Formula & Symmetry & Method & Result \\
\hline
ScNi4In & Cmmm & PBEsol & unit-cell volume 169.0 Å³; number of formula units Z 2 \\
orthorhombic BaCaCuH$_5$ & Ama2 & r²SCAN+rVV10 & unit-cell volume (Z = 4) 431.4 Å³; volume per atom 13.48 Å³ \\
WNbSeTe3 & P3m1 & rev-vdW-DF2 & unit-cell volume 296.4 Å³; number of formula units Z 2; volume per atom 24.70 Å³ \\
HfSn2S3Se3 & R3 & r²SCAN+rVV10 & unit-cell volume (hexagonal axes, 27 atoms) 669.4 Å³; volume per atom 24.79 Å³ \\
tetragonal TiRh$_2$Al$_3$ & P4/mmm & PET-OMat-S (machine-learned potential) & unit-cell volume 86.99 Å³; number of formula units Z 1 \\
orthorhombic Fe$_8$Rh$_3$Pt$_2$Ni$_3$ & Amm2 & PBEsol & unit-cell volume (32 atoms) 389.8 Å³ \\
hexagonal Zr$_2$MnFe$_3$ & P6$_3$/mmc & r2SCAN & unit-cell volume 183.1 Å³; number of formula units Z 2 \\
tetragonal TiNi$_2$Si$_3$ & I4/mmm & PET-OMat-S (machine-learned potential) & unit-cell volume (24 atoms) 324.9 Å³ \\
tetragonal PbO & P4/nmm & r2SCAN & unit-cell volume 84.76 Å³; number of formula units Z 2; volume per atom 21.19 Å³ \\
monoclinic Ba$_4$PtOI$_2$ & P2/m & PBEsol & unit-cell volume (8 atoms) 266.3 Å³ \\
hexagonal MoAs$_2$Te$_2$ & P6$_3$/mmc & r²SCAN+rVV10 & unit-cell volume (10 atoms) 262.3 Å³; volume per atom 26.23 Å³ \\
tetragonal WCo$_4$Ni$_{15}$ & P4/mmm & r2SCAN & unit-cell volume (Z = 1) 217.4 Å³ \\
rhombohedral Zr$_2$MnCo$_4$Sn & R$\bar{3}$m & r2SCAN & unit-cell volume (hexagonal axes, Z = 3) 353.8 Å³ \\
monoclinic NbCo$_4$Ni$_3$Si$_4$ & Pm & PET-OMat-S (machine-learned potential) & unit-cell volume 139.8 Å³; number of formula units Z 1; volume per atom 11.65 Å³ \\
trigonal ZrSiC$_2$ & P3m1 & PBEsol & unit-cell volume (4 atoms) 52.56 Å³ \\
trigonal AcSiBO$_5$ & P3$_1$21 & r2SCAN & unit-cell volume (Z = 3) 291.4 Å³ \\
cubic Mg$_7$ZnO$_8$ & Fm$\bar{3}$m & HSE06 & unit-cell volume 597.8 Å³; number of formula units Z 4 \\
orthorhombic GaAlNP & Pmm2 & PBE & unit-cell volume (Z = 1) 62.07 Å³ \\
orthorhombic Sb$_2$OS$_2$ & Pnma & r²SCAN+rVV10 & unit-cell volume (Z = 4) 447.4 Å³; volume per atom 22.37 Å³ \\
orthorhombic MnFePtNi$_5$ & Amm2 & PET-OMat-S (machine-learned potential) & unit-cell volume 189.9 Å³; number of formula units Z 2 \\
tetragonal ScNi$_4$Sb$_2$ & P4$_2$/mnm & PBEsol & unit-cell volume 209.4 Å³; number of formula units Z 2; volume per atom 14.96 Å³ \\
rhombohedral Pd$_2$NiSn$_4$ & R$\bar{3}$m & HSE12s+SOC & unit-cell volume (hexagonal axes) 420.2 Å³; number of atoms in the cell 21 \\
monoclinic Rb$_3$AsCl$_6$ & P2$_1$/c & r²SCAN+rVV10 & unit-cell volume (20 atoms) 627.8 Å³; volume per atom 31.39 Å³ \\
cubic MgGa$_3$ & Pm$\bar{3}$m & r2SCAN & unit-cell volume 71.16 Å³; number of atoms in the cell 4 \\